Calculated properties

Cr3MoSe8 [Pm] by r2SCAN+rVV10 -> unit-cell volume 243.1 Å³, number of atoms in the cell 12, volume per atom 20.26 Å³
YGa<sub>7</sub>B<sub>8</sub>F<sub>32</sub> [I-42m] by r²SCAN -> unit-cell volume (96 atoms) 1682 Å³
KI [Fm-3m] by GGA-PBEsol -> unit-cell volume 340.6 Å³, number of formula units Z 4
SnIn<sub>2</sub>FeO<sub>6</sub> [Ibca] by r2SCAN+U -> unit-cell volume 1001 Å³, number of formula units Z 8
Pt<sub>3</sub>Si<sub>2</sub> [Cmcm] by GGA-PBE -> unit-cell volume 306.1 Å³, number of atoms in the cell 20, volume per atom 15.31 Å³
TeAsI [C2/m] by HSE06+D3 -> unit-cell volume 384.5 Å³, number of formula units Z 4, volume per atom 32.04 Å³
chalcopyrite AgInS2 [I-42d] by WC -> unit-cell volume 387.1 Å³, number of atoms in the cell 16, volume per atom 24.19 Å³
cubic TiSrO<sub>3</sub> by PET-OMATPES (a learned potential that was trained on r2SCAN), at its own relaxed structure and not DFT's -> unit-cell volume (Z = 1) 59.90 Å³, volume per atom 11.98 Å³
HfBaBr<sub>6</sub> [P6<sub>3</sub>/m] by r2SCAN+rVV10 -> unit-cell volume (16 atoms) 560.6 Å³, volume per atom 35.04 Å³
Fe<sub>2</sub>Ba<sub>2</sub>OS<sub>2</sub>F<sub>2</sub> [I4/mmm] by vdW-DF-C09 -> unit-cell volume 312.5 Å³, number of formula units Z 2
Bi2(SO3)2(SO4) [C2/c] by HSE -> unit-cell volume 871.8 Å³, number of formula units Z 4, volume per atom 14.53 Å³
Ag<sub>3</sub>Ca<sub>3</sub>AsP<sub>2</sub> [P-6] by PET-OMAD-S (machine-learned potential) -> unit-cell volume 176.5 Å³, number of atoms in the cell 9
Ti<sub>3</sub>Zn<sub>2</sub>O<sub>8</sub> [C2/m] by r²SCAN -> unit-cell volume (Z = 2) 288.6 Å³
BaBPO5 [P3221] by r²SCAN -> unit-cell volume (Z = 3) 308.4 Å³
Pb2ZnSe3 [Immm] by GGA-PBE -> unit-cell volume (12 atoms) 318.1 Å³
AuBa<sub>2</sub>As [Cmcm] by r²SCAN -> unit-cell volume 597.3 Å³, number of atoms in the cell 16